Computed values

Q: What does r2SCAN+rVV10 give for orthorhombic Rb3AsSe4 (Pnma)?
A: The hull distance is 0.0 meV per atom, the cohesive energy is 3.03 eV per atom and the ρ_calc is 3.97 g/cm^3.

Task: estimate the r2SCAN+rVV10 result for triclinic C17H38N4O3 (P1).
Answer: hull distance 134 meV per atom, cohesive energy 4.21 eV per atom and ρ_calc 1.19 g/cm^3